compound  space group  theory  result
Rh2GeSi  P21/m  r2SCAN  unit cell volume 114.9 Å³; number of formula units Z 2
BeFLiO4S  Cc  r2SCAN  volume of the conventional unit cell 363.2 Å³; number of formula units Z 4
Pt2Sc3Zn  P-3m1  r2SCAN  unit cell volume (12 atoms) 214.6 Å³
Bi4RhZn  P4/mmm  r2SCAN+SOC  cell volume V 161.1 Å³; number of atoms in the cell 6
AgAsCu2Se4  P-42m  LDA  volume of the unit cell 153.5 Å³; number of atoms in the cell 8
Au2BaBi2  P21/m  r2SCAN  cell volume V (Z = 2) 289.2 Å³
La3YAl4O12  Im-3m  SevenNet-0 (machine-learned potential)  cell volume V 435.0 Å³; number of formula units Z 2; volume per atom 10.87 Å³
Ni2ZrSn  Fm-3m  PBE  conventional cell volume 251.8 Å³; number of formula units Z 4
MoO6PdRu  P312  r2SCAN  volume of the unit cell 97.11 Å³; number of atoms in the cell 9
HgCdS2  R3m  PBEsol+D3(BJ)  volume of the conventional unit cell (hexagonal axes) 292.9 Å³; number of formula units Z 3
GaIn3S2Se2  Pm  SevenNet-0+D3(BJ) (machine-learned potential)  volume of the conventional unit cell 214.6 Å³; number of atoms in the cell 8
C2TaTi  Pmmn  r2SCAN+rVV10  volume of the unit cell 84.76 Å³; number of atoms in the cell 8
Ag2GeSeTe  P21/m  r2SCAN  cell volume (10 atoms) 241.9 Å³
AgAuCu2  Pmmm  PBEsol  cell volume V (4 atoms) 56.50 Å³
BeHf4N5  R3m  r2SCAN  unit-cell volume (hexagonal axes, Z = 3) 334.2 Å³; volume per atom 11.14 Å³
Ni6O16Sr4Te  Fmm2  PBE+U  volume of the unit cell 1889 Å³; number of formula units Z 4
IrRh2Ta  P4/mmm  PBE  unit cell volume (Z = 1) 59.42 Å³
L10 CoPt  P4/mmm  PET-OMat-S (machine-learned potential)  cell volume (2 atoms) 26.89 Å³; volume per atom 13.44 Å³
Ag4Ba3CaF4Se2Te2  I4mm  SevenNet-l3i5 (machine-learned potential)  cell volume V 757.3 Å³; number of atoms in the cell 32
IrNi2PtSc2  P-1  PBEsol  cell volume V 89.25 Å³; number of atoms in the cell 6
Sc2TiRu2  Cmmm  r2SCAN  cell volume V 183.2 Å³; number of formula units Z 2; volume per atom 18.32 Å³
Ba3O6V2  I4/mmm  PBEsol  unit cell volume 328.0 Å³; number of formula units Z 2
MoS4W  P-6m2  PBE+D3(BJ)  conventional cell volume (6 atoms) 104.2 Å³
Co2Hf  Fd-3m  TPSS  unit cell volume 313.5 Å³; number of formula units Z 8